Calculated properties

Q: What does PBEsol+U give for rhombohedral GdOF (gadolinium oxyfluoride) [R-3m] (remark: other calculations of this phase find no net moment)?
A: The net magnetic moment per formula unit is 7.00 μB.

Task: estimate the DFT-r2SCAN result for rhombohedral SrPb2Ge2O7 [R-3c].
Answer: net moment 0.00 μB/formula unit

Task: estimate the DFT-PBE result for tetragonal U2ZrP3 [I4/mmm].
Answer: total magnetic moment per formula unit 0.00 μB

Q: What does r2SCAN+U give for cubic Na2Fe3SbO8 [P4332] (remark: the magnetic order is undecided)?
A: The net magnetic moment per formula unit is 5.00 μB.

Task: estimate the r2SCAN+D4 result for trigonal CuTiSbTe2 [P-3m1].
Answer: net magnetic moment per formula unit 0.00 μB

Task: estimate the DFT-r2SCAN result for orthorhombic LuCoGe3 [Cmmm].
Answer: total magnetic moment 0.00 μB/formula unit

Task: estimate the DFT-PBEsol result for cubic MgCuBe4 [F-43m].
Answer: magnetic moment 0.00 μB/formula unit

Q: What does DFT-r2SCAN give for orthorhombic Th2S3 (thorium sesquisulfide) [Pnma] (remark: the magnetic order is undecided)?
A: The magnetic moment per formula unit is 0.3 μB.

Q: What does DFT-PBE give for orthorhombic antiperovskite Ba3SiO?
A: The total spin moment per formula unit is 0.00 μB.

Task: estimate the DFT-r2SCAN result for monoclinic BaPd2S4 [P21/m].
Answer: net magnetic moment per formula unit 0.00 μB

Q: What does r2SCAN+rVV10 give for rhombohedral PbMg(BO3)2 [R-3]?
A: The net moment per formula unit is 0.00 μB.

Task: estimate the DFT-PBEsol result for triclinic BaMnP2O7 [P-1] (remark: other calculations of this phase find no net moment).
Answer: net magnetic moment 5.00 μB per formula unit

Q: What does DFT-r2SCAN give for Pd3Pt2Au [P4/mmm]?
A: The total magnetic moment is 1.17 μB per formula unit.

Q: What does optB86b-vdW give for tetradymite-type Sb2Te2Se [R-3m]?
A: The magnetic moment per formula unit is 0.00 μB.

Task: estimate the r2SCAN+rVV10 result for trigonal Zr2B3Bi [P-3m1].
Answer: magnetic moment per formula unit 0.00 μB

Task: estimate the r2SCAN+U result for Cu2ZnTi2Ta2O12 [Pnn2].
Answer: total magnetic moment per formula unit 0.00 μB

Task: estimate the DFT-r2SCAN result for orthorhombic Y3Zr2Sn2Ge [Cmcm].
Answer: net moment 0.00 μB per formula unit

Q: What does DFT-r2SCAN give for orthorhombic La3AlO6 [Cmc21]?
A: The magnetic moment is 0.00 μB per formula unit.

Task: estimate the r2SCAN+rVV10 result for rhombohedral TlLu2CuS4 [R3m].
Answer: magnetic moment per formula unit 0.00 μB

Q: What does DFT-PBEsol give for Co2NiPt2 [R3m] (remark: another spin order may be lower)?
A: The magnetic moment per formula unit is 5.06 μB.

Task: estimate the DFT-r2SCAN result for Tm4NiHg [F-43m] (remark: 4f moments left out).
Answer: total spin moment per formula unit 0.00 μB

Task: estimate the DFT-r2SCAN result for trigonal Fe2Co [P-3m1].
Answer: net moment per formula unit 7.34 μB

Q: What does DFT-r2SCAN give for Ce2W2Si2C [C2/m]?
A: The magnetic moment is 0.00 μB per formula unit.

Q: What does r2SCAN+rVV10 give for BeSnN2 [Pna21]?
A: The net moment is 0.00 μB per formula unit.

Task: estimate the DFT-HSE06 result for monoclinic ScGeO2N [C2/m].
Answer: magnetic moment 0.00 μB/formula unit

Task: estimate the r2SCAN+U result for orthorhombic AgNiF3 [Cmcm].
Answer: magnetic moment per formula unit 0.00 μB

Q: What does r2SCAN+rVV10 give for UO2(OH)2 [Pbca]?
A: The total spin moment is 0.00 μB/formula unit.

Q: What does DFT-r2SCAN give for rhombohedral Th2Fe17H3 [R-3m]?
A: The magnetic moment is 41.69 μB per formula unit.

Task: estimate the PBE0 result for cubic Na2Ge2O3 [I213].
Answer: net magnetic moment per formula unit 0.00 μB

Q: What does DFT-r2SCAN give for tetragonal Sc4Pt5 [P4/m]?
A: The magnetic moment is 0.00 μB per formula unit.

Task: estimate the HISS result for tetragonal CoAgCu4 [P4mm] (remark: doubtful: the run may have ended in a false, metastable or unconverged electronic or spin state; another spin order may be lower).
Answer: magnetic moment 2.35 μB per formula unit

Q: What does r2SCAN+rVV10 give for tetragonal AcTh2H6 [I4/mmm]?
A: The net moment is 0.00 μB/formula unit.